First-principles data

| compound | symmetry | functional | result |
|---|---|---|---|
| Ga2IrMgBa | P4/mmm | DFT-r2SCAN | EFG asymmetry parameter η at the Ba site 0.00; electric field gradient V_zz at Mg -5.31 ×10²¹ V/m²; EFG asymmetry parameter η at the Mg site 0.00 |
| Cs3GeTe3 | C2/c | r2SCAN+rVV10 shifted to the HSE06 gap | calculated onset–gap separation (E_onset − E_gap) 0.03 eV; direct optical absorption onset E_onset at 10 μm⁻¹ 2.20 eV; direct absorption coefficient at 589 nm 7.3 per μm; η_max of an ideal 0.5 μm thick solar cell (direct transitions only) 23.6 % |